Computed values

[r2SCAN] YMnFeB2 (#119): ħω_p (intraband, unscreened) = 3.21 eV, minimum unscreened ħω_p over polarizations = 1.87 eV, ħω of the lowest plasmon = 18.38 eV, αs (opaque sample) = 49 %, luminous transmittance T_lum for a 10 nm thin film = 31 %, bandwidth of hyperbolic dispersion = 0.05 eV
[HSE06] AgMg2InSe4 (I-42m), Se vacancy (remark: further charges may be stable): (2+/0) charge transition level above the VBM = 1.00 eV, (2+/0) charge transition level below the CBM = 1.21 eV
[r2SCAN] NaBa4Sb3O12 (#229): static dielectric constant κ = 22.7; vs expt.: static permittivity = 14.8 (cubic, at 1 MHz)
[r2SCAN with spin–orbit coupling] Ruddlesden–Popper Nd2Ti2O5S2 (remark: The undoped crystal's own electrons and holes change the coefficient by 10 μV/K or more up to 10¹⁸ per cm³ at 900 K, and the second set's often at heavier doping and lower temperature too. Those values hang on the gap, and on giving electrons and holes the same relaxation time. r2SCAN usually makes a gap too narrow. In the DFT code and without spin-orbit coupling, HSE06 gives these bands a gap of 2.02 eV): thermoelectric power of the undoped crystal at 600 K = 12 μV K⁻¹, thermoelectric power of the undoped crystal at 900 K = -62 μV K⁻¹
[r2SCAN] Li2ZnGe (#216): C11 = 95.1 GPa, C12 = 37.1 GPa, C44 = 69.1 GPa
[r2SCAN] gallium monoxide(110) (#44), O-terminated, with Ga beneath: tensile surface stress τ averaged over in-plane directions = -0.3 N/m
[r2SCAN+rVV10] AgNiPS4 (#5): theoretical density = 3.67 g/cm^3, E_hull (compound itself excluded from the hull) = 72 meV/atom, cohesive energy = 3.71 eV/atom
[r2SCAN] BaTa4O11 (#182): energy above the convex hull = 12 meV/atom, cohesive energy = 7.26 eV/atom, theoretical density = 8.00 g/cm^3, formation energy with SOC = -3.182 eV/atom